Computed values

formula & symmetry & system & theory & remark & result \\
\hline
In4N3Sb & Pm & - & DFT-PBEsol & - & lowest optical phonon at the zone centre (negative if imaginary) 44.20 cm⁻¹ \\
RbYSeTe & R3m & - & DFT-PBEsol & - & lowest optical phonon at the zone centre (negative if imaginary) 68.50 cm⁻¹; mean electronic relative permittivity 6.389; mean lattice thermal conductivity at 300 K 2.340 W/(m K); lattice thermal conductivity across the c axis at 300 K 2.695 W/(m K); lattice thermal conductivity along the c axis at 300 K 1.630 W/(m K); mean lattice thermal conductivity at 300 K with a single isotope of each element 2.362 W/(m K) \\
CaTiV2O8 & I-4m2 & on the lattice of CaZrV2O8 & DFT-PBEsol & doubtful: two programs disagree under PBEsol & lowest optical phonon at the zone centre (negative if imaginary) -102.5 cm⁻¹ \\
GaAl2P2Sb & I-4m2 & at 2 GPa & DFT-PBEsol & - & lowest optical phonon at the zone centre (negative if imaginary) 67.03 cm⁻¹; mean lattice thermal conductivity at 300 K 21.83 W/(m K); lattice thermal conductivity across the c axis at 300 K 25.48 W/(m K); mean lattice thermal conductivity at 300 K with a single isotope of each element 22.32 W/(m K) \\
GdPdZn2Al & Imm2 & - & MACE-MPA-0 (machine-learned potential) & - & lowest optical phonon at the zone centre (negative if imaginary) 65.80 cm⁻¹ \\
ordered Hg0.25Zn0.75S & Cm & at 1.5 GPa & DFT (r2SCAN) & - & lowest optical phonon at the zone centre (negative if imaginary) 28.23 cm⁻¹ \\
Nb2WAu2 & I4/mmm & - & DFT-PBEsol & - & lowest optical phonon at the zone centre (negative if imaginary) 105.3 cm⁻¹; resistivity from phonons at 300 K (in the basal plane) 38.96 μΩ cm; resistivity from phonons at 300 K (along c) 25.54 μΩ cm; electron-phonon coupling constant λ 0.368; electrons' mean free path at 300 K 6.323 nm \\
CuAu & Pmma & - & DFT-PBEsol & - & lowest optical phonon at the zone centre (negative if imaginary) 46.50 cm⁻¹ \\
PdGeS4 & C2/m & - & rVV10 & - & lowest optical phonon at the zone centre (negative if imaginary) 119.6 cm⁻¹ \\
Mn2FeSn & F-43m & - & DFT (r2SCAN) & doubtful & lowest optical phonon at the zone centre (negative if imaginary) -97.27 cm⁻¹ \\
NiPdAg4 & Pmmm & on the lattice of PtPdAg4 & DFT-PBEsol & - & lowest optical phonon at the zone centre (negative if imaginary) 47.72 cm⁻¹ \\
CsRb2TlCl6 & R3 & - & WC & - & lowest optical phonon at the zone centre (negative if imaginary) 37.13 cm⁻¹ \\